Ba2IF3 (P-3m1, trigonal); r2SCAN meta-GGA; energy above hull 22 meV/atom; cohesive energy 5.00 eV/atom; density 5.34 g/cm³; formation energy with spin-orbit coupling -3.666 eV/atom
Ce3CI5 (P-1, triclinic); r2SCAN meta-GGA; volume 38.3 Å³/atom
layered LiNbO2; r2SCAN+rVV10; shear modulus 116 GPa; Young's modulus 284 GPa
P63mc BeO(0001)A on P63/mmc MoS2(0001); r2SCAN+rVV10; shortest distance across 2.97 Å; interface dipole 0.07 eV